| crystal | space group | theory | static dielectric constant |
|---|---|---|---|
| Sr<sub>3</sub>PdGa<sub>10</sub>O<sub>20</sub> | #12 | r2SCAN meta-GGA | 14.3 |